crystal, theory, remark, result
NdScO3(001) [Pnma] on top of SnO2(100) [P42/mnm], r²SCAN+rVV10 with HSE06 band edges, 4f levels left out, valence band step from SnO2 to NdScO3 -0.166 eV; conduction band step from SnO2 to NdScO3 3.10 eV
F-43m InSb(110) on P-4m2 Si3Ge(112) [diamond structure (110)], r²SCAN+rVV10 with HSE06 band edges, -, valence band step from Si3Ge to InSb 0.114 eV; conduction band step from Si3Ge to InSb -0.622 eV
Cmcm Sr2Ta2O7(010) on Pnma Ca2SiO4(100), r²SCAN+rVV10 with HSE06 band edges, -, valence band step from Ca2SiO4 to Sr2Ta2O7 -0.97 eV; conduction band step from Ca2SiO4 to Sr2Ta2O7 -2.54 eV
CuAlO2(01-12) [R-3m] on top of SrZn2P2(0001) [P-3m1], r²SCAN+rVV10 with HSE06 band edges, -, valence band step from SrZn2P2 to CuAlO2 -1.37 eV; conduction band step from SrZn2P2 to CuAlO2 0.68 eV
P63mc BeO(11-20) on I41/a CaZnF4(101), r²SCAN+rVV10 with HSE06 band edges, -, valence band step from CaZnF4 to BeO 2.39 eV; conduction band step from CaZnF4 to BeO 4.16 eV
P-3m1 HfS2(0001) on C2/c Nb2O5(001), r²SCAN+rVV10 with HSE06 band edges, -, valence band step from Nb2O5 to HfS2 2.22 eV; conduction band step from Nb2O5 to HfS2 -0.04 eV
BaGeO3(001) [P212121] on top of AgScSe2(10-12) [P-3m1], r²SCAN+rVV10 with HSE06 band edges, -, valence band step from AgScSe2 to BaGeO3 -3.98 eV; conduction band step from AgScSe2 to BaGeO3 0.18 eV
BaCu2S2(001) [Pnma] on top of Ba2PCl(0001) [R-3m], r²SCAN+rVV10 with HSE06 band edges, -, valence band step from Ba2PCl to BaCu2S2 -0.72 eV; conduction band step from Ba2PCl to BaCu2S2 -0.50 eV
Fd-3m C(100) on R-3c TeO3(01-12), r²SCAN+rVV10 with HSE06 band edges, -, valence band step from TeO3 to C 0.535 eV; conduction band step from TeO3 to C 2.69 eV
RbErS2(10-14) [R-3m] on top of MoSe2(0001) [P63/mmc], r²SCAN+rVV10 with HSE06 band edges, 4f levels left out, valence band step from MoSe2 to RbErS2 -0.0145 eV; conduction band step from MoSe2 to RbErS2 1.75 eV
Bi2TeO6(110) [Cmce] on top of Si3Ge(210) [P-4m2] [diamond structure (310)], r²SCAN+rVV10 with HSE06 band edges, -, valence band step from Si3Ge to Bi2TeO6 -2.51 eV; conduction band step from Si3Ge to Bi2TeO6 -0.371 eV
"MgSiAs2(001) [I-42d] on top of ZnSnP2(100) [I-42d], coincidence cell 3", r²SCAN+rVV10 with dielectric-dependent hybrid r²SCAN band edges, not checked against measurements, valence band step from ZnSnP2 to MgSiAs2 -0.06 eV; conduction band step from ZnSnP2 to MgSiAs2 0.13 eV
"I-42d MgSiAs2(001) on F-43m AlAs(100), fit 2", r²SCAN+rVV10 with dielectric-dependent hybrid r²SCAN band edges, not checked against measurements, valence band step from AlAs to MgSiAs2 0.27 eV; conduction band step from AlAs to MgSiAs2 0.01 eV
"Fddd RuGa2(111) on P-3m1 BaMg2Sb2(10-11), fit 2", r²SCAN+rVV10 with HSE06 band edges, -, valence band step from BaMg2Sb2 to RuGa2 0.887 eV; conduction band step from BaMg2Sb2 to RuGa2 0.311 eV
Sc2Se3(001) [Fddd] on top of Sr2GeSe4(100) [Ama2], r²SCAN+rVV10 with HSE06 band edges, -, valence band step from Sr2GeSe4 to Sc2Se3 1.28 eV; conduction band step from Sr2GeSe4 to Sc2Se3 -0.10 eV
I41/a ZrGeO4(001) on C2/c LiTa3O8(010), r²SCAN+rVV10 with HSE06 band edges, -, valence band step from LiTa3O8 to ZrGeO4 -0.272 eV; conduction band step from LiTa3O8 to ZrGeO4 0.645 eV
RuIn3(101) [P42/mnm] on top of CdS(110) [F-43m], r²SCAN+rVV10 with HSE06 band edges, -, valence band step from CdS to RuIn3 1.82 eV; conduction band step from CdS to RuIn3 0.27 eV
Ca2SnO4(010) [Pbam] on top of CdS(110) [F-43m], r²SCAN+rVV10 with HSE06 band edges, -, valence band step from CdS to Ca2SnO4 -1.68 eV; conduction band step from CdS to Ca2SnO4 0.69 eV
ZnF2(100) [P42/mnm] on top of SrIn2O4(001) [Pnma], r²SCAN+rVV10 with HSE06 band edges, -, valence band step from SrIn2O4 to ZnF2 -2.39 eV; conduction band step from SrIn2O4 to ZnF2 0.28 eV
Cmm2 V2MoO8(010) on P63/mmc InSe(0001), r²SCAN+rVV10 with HSE06 band edges, -, valence band step from InSe to V2MoO8 -1.85 eV; conduction band step from InSe to V2MoO8 -1.02 eV
ZnS(110) [F-43m] on top of AgAlS2(110) [I-42d], r²SCAN+rVV10 with HSE06 band edges, -, valence band step from AgAlS2 to ZnS -0.440 eV; conduction band step from AgAlS2 to ZnS -0.228 eV
V2O5(001) [P21/m] on top of Ge2Sb2Te5(0001) [P-3m1], r²SCAN+rVV10 with HSE06 band edges, -, valence band step from Ge2Sb2Te5 to V2O5 -2.55 eV; conduction band step from Ge2Sb2Te5 to V2O5 -0.05 eV
InBr(010) [Cmcm] on top of GeO2(100) [P42/mnm], r²SCAN+rVV10 with HSE06 band edges, -, valence band step from GeO2 to InBr 3.77 eV; conduction band step from GeO2 to InBr 1.33 eV
C2/m HgCdO2(100) on F-43m ScPtSb(110), r²SCAN+rVV10 with HSE06 band edges, -, valence band step from ScPtSb to HgCdO2 -2.01 eV; conduction band step from ScPtSb to HgCdO2 -0.941 eV